Calculated properties

Within DFT-r2SCAN, LuCuO3 in Pnma is found to have an electron effective mass for density of states calculations of 2.4 mₑ, a 300 K effective density of conduction-band states NC of 9.1e+19 cm⁻³, an E_CB2 − E_CB1 of 0.04 eV, an effective hole mass of 3.5 mₑ, a density of states effective mass of holes of 6.5 mₑ and a valence band effective density of states Nv at 300 K of 4.2e+20 cm⁻³. The (110) face of Al₈Cr₄Tb in I4/mmm, #139 (terminated by half a layer of Cr, with 2 Al beneath) was studied in DFT-r2SCAN, where its work function φ equals 4.3 eV. InAg₃F₆ in R3̄c, #167 was studied in DFT-r2SCAN, where its average volume per atom equals 16 A^3/atom. Within r2SCAN+rVV10, ZnAl2TeSe3 in P1 (at 300 K) is found to have a 50% thermal conductivity accumulation frequency of 41 cm-1 and a 90% thermal conductivity accumulation frequency of 76 cm-1. SrCu2O3 in Cmmm (at 600 K) was studied in DFT-r2SCAN, where its κL equals 4.0 W/(m K), its kL (no isotope scattering) equals 4.0 W/(m K), its lattice contribution to the thermal conductivity with 100 nm grains equals 3.2 W/(m K), its phonon thermal diffusivity Dph equals 1.4 mm²/s, its volumetric specific heat at constant volume equals 2.99 MJ/(m³ K) and its heat-capacity-weighted anharmonic phonon linewidth as a percentage of frequency equals 5.4. Within HSE06+SOC, GaAs0.0625P0.9375/In0.125Ga0.875P on GaAs0.125P0.875(110) is found to have a conduction-band offset (In₀.₁₂₅Ga₀.₈₇₅P minus GaAs₀.₀₆₂₅P₀.₉₃₇₅) of -0.043 eV, a valence-band offset (GaAs₀.₀₆₂₅P₀.₉₃₇₅ minus In₀.₁₂₅Ga₀.₈₇₅P) of -0.009 eV, a calculated energy gap of GaAs₀.₀₆₂₅P₀.₉₃₇₅ of 2.176 eV and a calculated energy gap of In₀.₁₂₅Ga₀.₈₇₅P of 2.124 eV. NiAs-type NiPo was studied in PBEsol+SOC, where its superconducting Tc for a Coulomb pseudopotential of 0.10 equals 0.73 K and its superconducting Tc for a Coulomb pseudopotential of 0.16 equals 0.13 K. V₂MnTe₄ in C2/m, #12 was studied in DFT-r2SCAN, where its 3d-projected local density of states at the Fermi level per eV per manganese atom equals 0.037, its 3d-projected local density of states at the Fermi level per eV per vanadium atom equals 0.60, its 5s-projected local density of states at the Fermi level per eV per tellurium atom equals 0.008 and its 5p-projected local density of states at the Fermi level per eV per tellurium atom equals 0.14. Within DFT-r2SCAN, Zr2Ru3Sb2 in R3m is found to have an ordinary index of refraction no (E ⊥ c) of 4.890 and an index of refraction for c-polarized light of 4.808. Sn₂Rh in Cmce, #64 (-2% [100] uniaxial strain) was studied in DFT-r2SCAN, where its E_strain equals 3.706 meV per atom and its σ (uniaxial, tension positive) equals -2.860 GPa. Zn₂BaCs₂S₄ in C2/m, #12 (in the Cs₂BaZn₂Se₄ lattice) was studied in DFT-PBEsol, where its compression modulus equals 9 GPa. Ga₃PtLa₂ in Imm2, #44 was studied in DFT-r2SCAN, where its average volume per atom equals 24 A^3/atom. Within DFT-r2SCAN, Al₂VTi₃ in Cmmm, #65 is found to have an enthalpy of formation of -0.3 eV/atom. Zn₄PtLa₂Ge₃ in P4̄m2, #115 was studied in DFT-r2SCAN, where its enthalpy of formation equals -0.6 eV/atom. Within DFT-PBEsol, the N_O defect in Cu₃Ru₄O₁₂ in Im3̄, #204 (on 1 of 24 sublattice sites) is found to have a substitutional energy of 2.1 eV. Within DFT-HSE06, IrCoTi₂Zr₂Si₄ in C222, #21 is found to have a magnetic moment per atom of 0.2 Bohr magnetons per atom. Within DFT-r2SCAN, Pt₂SrB in P6₂22, #180 (remark: metallic, and in good metals electrons carry most of the heat) is found to have a B/G of 2.97, a longitudinal acoustic velocity of 3.92 km s⁻¹, a transverse elastic wave velocity vt of 1.89 km s⁻¹, a mean sound speed of 2.12 km s⁻¹, a Debye temperature θD of 244 K and a theoretical minimum κL of 0.64 W/(m K). RuLa₂P in Amm2, #38 was studied in DFT-r2SCAN, where its density of electronic states at εF equals 0.72 per eV per atom. Within DFT-r2SCAN, V2CrPt8 in C2/m is found to have a density of states at the Fermi level with spin-orbit coupling of 0.85 per eV per atom and a cohesive energy per atom with spin-orbit coupling (SOC) of 5.34 eV/atom. BaNi2P2 in I4/mmm (at 3 GPa) was studied in r2SCAN+SOC, where its electronic density of states near the Fermi level (within about 0.2 eV) equals 0.671 states/eV per atom. NiY₄SeS₂ in P2/m, #10 was studied in DFT-r2SCAN, where its calculated VBM–CBM gap equals 0.0 eV. a-Al₀.₆Sr₀.₄O₁.₃ was studied in r2SCAN+rVV10 (remark: a learned potential made the glass), where its mean Born effective charge (BEC) on aluminum atoms equals 2.49 e, its mean Born effective charge (BEC) on oxygen atoms equals -1.89 e and its mean Born effective charge (BEC) on strontium atoms equals 2.40 e. Within DFT-r2SCAN, the (10-10) surface of Ba4SrGa5Sn in P-6m2 (ending in half a plane of Ba over Ga) is found to have a work function φ of 2.1 eV. Rh₄BaSb₁₂ in Im3̄, #204 was studied in r2SCAN+rVV10, where its σ_abs/V for a small spherical nanoparticle in water at λ = 400–700 nm equals 8.0 μm²/μm³ and its σ_abs/V for a small spherical nanoparticle in water at λ = 700–1350 nm equals 2.7 μm²/μm³.